Calculated properties

Sn2PtS3Se3 (P3m1), +1% uniaxial strain along [1-100] by HSE06+D3 → volume 23 Å³/atom
BaMgO2 (P3121) by r2SCAN → mean Bader basin volume (Ba) 25.3 Å³, mean Bader basin volume (Mg) 5.1 Å³, mean Bader basin volume (O) 18.7 Å³
SiO2(100) (P41212)/cubic ZnSe(110) by r2SCAN+rVV10 → shortest distance across 1.84 Å
P21/c Pt5Se4(001) on R-3c AlF3(10-14) by r2SCAN+rVV10 with HSE06 band edges (remark: this method failed a lab check: a barrier's change between two metals on one substrate) → electron barrier 4.41 eV, hole barrier 6.34 eV
Ga2Se3 (I41md), electrons by r2SCAN + spin-orbit coupling → Seebeck coefficient at 600 K (doping 1e+18 per cm³) -620 μV/K, Seebeck coefficient at 600 K (doping 1e+19 per cm³) -423 μV/K, Seebeck coefficient at 600 K (doping 1e+20 per cm³) -232 μV/K, Seebeck coefficient at 600 K (doping 1e+21 per cm³) -86 μV/K
beta-sodium azide by PBEsol → lowest optical phonon at the zone centre (negative if imaginary) 126.6 cm⁻¹, mean electronic relative permittivity 2.347, long-wavelength refractive index (mean over directions) 1.532, birefringence (extraordinary less ordinary index) 0.430 [experiment: electronic permittivity 2.2, refractive index 1.38 (in the basal plane), size of the birefringence 0.36 (at 589 nm)]
rhombohedral LaAlO3(10-14)/rhombohedral BiAlO3(11-20) by r2SCAN+rVV10 with HSE06 band edges → conduction offset (film less substrate) 1.34 eV
Mg4NiO4(OH)2 (P-3m1, #164) by HSE06 → calculated layer band gap 3.07 eV
Li2BiSbSe4 (P2/m, #10) by r2SCAN → calculated band gap 1.1 eV
Zr2P2O (C2/m, #12) by PBEsol → volume 18 Å³/atom
Sr2Rh3PdAs4 (strontium rhodium palladium arsenide) (P-4m2, #115) by r2SCAN → absorption of a small sphere in water (400 to 700 nm) 30 μm²/μm³, absorption of a small sphere in water (700 to 1350 nm) 6.6 μm²/μm³
KCoB4O6F3 (P21/c) by r2SCAN+U → site moments (Co) 2.64 μB
Sr4Cu2O7 (strontium copper oxide) (P21/c, #14) by r2SCAN → energy above hull 0.0 meV/atom, cohesive energy 4.88 eV/atom, density 5.45 g/cm³
C4F6 (R-3m, #166), P = 4.5 GPa by HSE06+BSE → binding energy of the lowest direct exciton 4.298 eV, energy of the lowest bright exciton 6.209 eV, refractive index at 589 nm with excitons 1.563
Hf3TiN (hafnium titanium nitride) (C2/m, #12), (11-1) facet by r2SCAN (remark: on (11−1), O next to Hf, H to Hf and Ti) → energy of H2O's fragments side by side in r2SCAN -3.91 eV
antifluorite dirubidium telluride (Fm-3m, #225) by r2SCAN + spin-orbit coupling → r2SCAN gap with the coupling 2.15 eV [experiment: Rb2Te (phase not stated): band gap 3.3 eV]
K2TlRhBr6 (potassium thallium rhodium bromide) (R-3, #148) by r2SCAN + spin-orbit coupling → valence spin splitting 0.00 meV, valence spin splitting coefficient α 0.00 eV Å, conduction spin splitting 0.00 meV, conduction spin splitting coefficient α 0.00 eV Å
ZrMn2C2 (zirconium manganese carbide) (P-3m1, #164) by r2SCAN + spin-orbit coupling → magnetic anisotropy constant -1.06 MJ/m³, magnetic anisotropy energy -0.18 meV per magnetic atom
Y4Zr3O12 (P-1), electrons by HSE06 + spin-orbit coupling → Seebeck coefficient at 300 K (doping 1e+18 per cm³) -581 μV/K, Seebeck coefficient at 300 K (doping 1e+19 per cm³) -384 μV/K, Seebeck coefficient at 300 K (doping 1e+20 per cm³) -198 μV/K, Seebeck coefficient at 300 K (doping 1e+21 per cm³) -70 μV/K
Ba3In4O9 (barium indium oxide) (R32, #155) by HSE06 → calculated band gap 3.1 eV
Zn2HfO4 (C2/m), +1% biaxial strain in the (010) plane, other dimensions held by MACE-MPA-0+D3(BJ) (machine-learned potential) (remark: without LO-TO splitting) → highest zone-center phonon 693 cm-1
PbMn2SnO8 (lead manganese tin oxide) (Cmmm, #65), T/K = 300 by r2SCAN+U → lattice thermal conductivity within one 100 nm grain (a) 12 W/(m K), lattice thermal conductivity within one 100 nm grain (b) 7.2 W/(m K), lattice thermal conductivity within one 100 nm grain (c) 17 W/(m K)
SrCa2PbTe4 (strontium calcium lead telluride) (P2/m, #10) by r2SCAN-L (remark: doubtful) → hole mass (harmonic mean over directions) 0.731 m_e
BaAg2GeSSe3 (P1, #1), uniaxial strain ∥ [100]: -1% by r2SCAN → energy relative to the unstrained cell 0.339 meV/atom, uniaxial stress, positive in tension -0.413 GPa
HfTiV6 (P4mm), 1 + 1 superlattice by HSE06 → density of states within about 0.4 eV of the Fermi level 1.118 states/eV per atom
intermetallic RhNi2Ag3 (P4/mmm, #123) by MACE-MPA-0 (machine-learned potential) → shear modulus (Hill average) 47.73 GPa, Young's modulus (Hill average) 126.4 GPa, elastic constant C11 206.3 GPa, elastic constant C12 63.70 GPa, elastic constant C13 99.61 GPa, elastic constant C33 146.5 GPa
intermetallic TaCoRh2 (P4/mmm, #123) by HSE06 (remark: without LO-TO splitting) → highest zone-center phonon 262 cm-1
Tl9GdTe6 (I4/m) by r2SCAN+rVV10 → bulk over shear modulus 1.91, longitudinal sound speed 2.42 km/s, transverse sound speed 1.34 km/s, mean sound speed 1.50 km/s, Debye temperature 140 K, minimum lattice thermal conductivity 0.28 W/(m K)
Tl2CuNiF6 (thallium copper nickel fluoride) (P4/mmm, #123) by r2SCAN+U → volume 14 Å³/atom
ordered CaIn0.5Al0.5 (Fm-3m, #225) by r2SCAN → reflectance (450 nm) 61 %, reflectance (550 nm) 53 %, reflectance (633 nm) 62 %, reflectance (650 nm) 62 %
SrZrSeS2 (Pnma, #62) by r2SCANh → magnetic moment 0.0 μB/atom
Hf3Zn2C2 (R-3m) by r2SCAN → density 10.83 g/cm³, energy above competing phases 62 meV/atom, cohesive energy 6.00 eV/atom, states at Fermi level 0.40 per eV per atom